Simulation summary

Hg3SnTe2F6 [C2/m, no. 12] / DFT-HSE06 / computed E_g (direct) 3.38 eV / computed energy gap including spin-orbit interaction 3.08 eV / computed minimum vertical band gap in the presence of SOC 3.25 eV
Hf2TiO6 [P42/mnm, no. 136] / DFT-HSE06 / computed E_g (direct) 4.36 eV / computed energy gap including spin-orbit interaction 4.31 eV / computed minimum vertical band gap in the presence of SOC 4.35 eV
CdO (cadmium oxide) [P3m1, no. 156] / DFT-HSE06 / computed E_g (direct) 1.05 eV / computed energy gap including spin-orbit interaction 1.03 eV / computed minimum vertical band gap in the presence of SOC 1.03 eV [experiment: CdO (rock-salt, Fm-3m): band gap 0.8 eV (298 K, indirect); CdO (rocksalt, Fm-3m): smallest direct gap 2.3 eV (optical band gap)]
NpOBr2 [Cm] / DFT-HSE06 / computed E_g (direct) 2.62 eV
Na2Cu(CO3)(PO4) [P21/m, no. 11] / DFT-HSE06 / computed E_g (direct) 2.32 eV
Sr3CuMnO6 [C2/c, no. 15] / DFT-HSE06 / computed E_g (direct) 3.77 eV
BiScO3 (bismuth scandate) [R3m, no. 160] / DFT-HSE06 / computed E_g (direct) 4.65 eV / computed energy gap including spin-orbit interaction 4.08 eV / computed minimum vertical band gap in the presence of SOC 4.40 eV
InAsO3 [Pnma] / PBE0 / computed E_g (direct) 4.20 eV / computed energy gap including spin-orbit interaction 4.05 eV / ρ 6.33 g/cm3 / decomposition energy ΔE_d (compound minus competing phases) 68 meV/atom
Ra2LuO3Cl [P4/nmm, no. 129] / DFT-r2SCAN / computed E_g (direct) 3.79 eV / computed energy gap including spin-orbit interaction 3.62 eV
YZrSbO6 [P-31c] / DFT-r2SCAN / computed E_g (direct) 4.34 eV / computed energy gap including spin-orbit interaction 4.33 eV
Cu2BeGeS4 [I-4, no. 82] / DFT-HSE06 / computed E_g (direct) 2.37 eV / computed energy gap including spin-orbit interaction 2.22 eV
NaTaO3 [Cmcm] / DFT-HSE06 / computed E_g (direct) 3.93 eV / computed energy gap including spin-orbit interaction 3.82 eV / computed minimum vertical band gap in the presence of SOC 3.85 eV [experiment: NaTaO3 (Pnma): band gap 3.91 eV; NaTaO3 (orthorhombic, Pnma): band gap 4.1 eV (direct)]
Ag6I5Cl [P3m1, no. 156] / r2SCAN+rVV10 / computed E_g (direct) 1.63 eV / computed energy gap including spin-orbit interaction 1.35 eV
AgPdRhF6 [P42nm, no. 102] / DFT-HSE06 / computed E_g (direct) 1.99 eV
Ga2SnTe [I-42d, no. 122] / DFT-HSE06 / computed E_g (direct) 0.57 eV / computed energy gap including spin-orbit interaction 0.37 eV / ρ 5.327 g/cm3 / decomposition energy ΔE_d (compound minus competing phases) 33 meV/atom
LiSr2PuSe4 [P2/m, no. 10] / DFT-HSE06 / computed E_g (direct) 1.88 eV
Tl2BaThS4 [P2/m, no. 10] / r2SCAN+rVV10 / computed E_g (direct) 1.93 eV / computed energy gap including spin-orbit interaction 1.52 eV
C10H10Br2N6O2Zn [P21/m, no. 11] / DFT-HSE06 / computed E_g (direct) 3.32 eV / computed energy gap including spin-orbit interaction 3.20 eV
KAcO2 [R-3m, no. 166] / DFT-HSE06 / computed E_g (direct) 5.04 eV / computed energy gap including spin-orbit interaction 4.29 eV / computed minimum vertical band gap in the presence of SOC 4.83 eV
Cs2CeUSe6 [Fm-3m, no. 225] / DFT-HSE06 / computed E_g (direct) 0.80 eV / computed energy gap including spin-orbit interaction 0.49 eV / computed minimum vertical band gap in the presence of SOC 0.49 eV
Mg2CdS3 [Fdd2, no. 43] / DFT-HSE06 / computed E_g (direct) 3.63 eV / computed energy gap including spin-orbit interaction 3.61 eV
ordered LaIn0.5Al0.5O3 [P21/c, no. 14] / DFT-HSE06 / computed E_g (direct) 5.98 eV / computed energy gap including spin-orbit interaction 5.73 eV / ρ 6.88 g/cm3 / decomposition energy ΔE_d (compound minus competing phases) 39 meV/atom
Sr3Y(BO3)3 (BOYS) [R-3, no. 148] / DFT-HSE06 / computed E_g (direct) 6.47 eV
TlGaSiF6 [P3m1, no. 156] / DFT-HSE06 / computed E_g (direct) 5.78 eV / computed energy gap including spin-orbit interaction 5.38 eV / computed minimum vertical band gap in the presence of SOC 5.42 eV